Compound  Symmetry  Functional  Remark  Result
MnWSb$_2$  P$\bar{3}$m1  DFT (PBE)  -  unit cell volume (4 atoms) 82.53 Å³
Sc$_3$As$_2$S  C2/c  r2SCAN meta-GGA  -  unit cell volume (24 atoms) 472.2 Å³
Sc$_4$Ru$_2$PdGa  R$\bar{3}$m  r2SCAN meta-GGA  -  unit cell volume (hexagonal axes) 411.4 Å³; number of formula units Z 3
AlSbP$_2$Cl$_2$  P2/m  SevenNet-l3i5 (machine-learned potential)  doubtful: it relaxed to a cell whose proportions differ from the given one's by over 8%  unit cell volume 130.0 Å³; number of formula units Z 1